First-principles data

Formula & Symmetry & Method & Result \\
\hline
Ba$_5$Au$_4$Zn & P4/mmm & r2SCAN meta-GGA & daylight through a 10 nm film 52 %; width of hyperbolic range 0.00 eV; mean interband ε2 from 800 to 2500 nm 9.3 \\
YScMgAl & F$\bar{4}$3m & r2SCAN meta-GGA & daylight through a 10 nm film 22 %; mean interband ε2 from 800 to 2500 nm 25 \\